Computed values

Within r2SCAN+U+rVV10, VO (Pmmn) is found to have a magnetic moment per formula unit of 0.00 μB. Sc₃Te₄ (#160) was studied in vdW-DF-cx, where its net moment equals 0.00 μB/formula unit.